First-principles data

[HSE06] HgGa4P4S in #160: mean electron effective mass = 0.13 m_e
[HSE06 + spin-orbit coupling] Hg0.5Cd0.5S0.8125Te0.1875/InAs heterojunction on InAs(110) (remark: this method failed a lab check: barrier for electrons): electron barrier from the first layer into the second = 0.070 eV
[r2SCAN] LaMgNi4 in #216: interband ε2 (0.5 eV) = 61, interband ε2 (0.75 eV) = 59, interband ε2 (1 eV) = 52, interband ε2 (1.25 eV) = 30, interband ε2 (1.5 eV) = 28, interband ε2 (2 eV) = 18
[r2SCAN] K2OsO2Cl4 in I4/mmm, (101) surface, 16.3 Å film: surface energy = 0.08 J/m2